| compound | space group | system | functional | result |
|---|---|---|---|---|
| monoclinic BaSrSiS4 | P21/m | - | r2SCAN+rVV10 | rms displacement at 298 K (Si, a) 0.101 Å; rms displacement at 298 K (Si, b) 0.105 Å; rms displacement at 298 K (Si, c) 0.097 Å; rms displacement at 298 K (S, a) 0.121 Å; rms displacement at 298 K (S, b) 0.145 Å; rms displacement at 298 K (S, c) 0.111 Å |
| olivine-type magnesium thioaluminate | - | silicon substituting for aluminum, Wyckoff position 4c at (0.41, 0.25, 0.91) | DD-RSH-CAM | transition level above valence band (+1/-1) 3.62 eV; transition level below conduction band (+1/-1) 1.11 eV |
| BaSr3Pd8 | R3m | - | r2SCAN meta-GGA | bulk modulus 88 GPa |
| orthorhombic intermetallic Rh2ZnIn2 | Immm | - | r2SCAN meta-GGA | formation energy -0.43 eV per atom |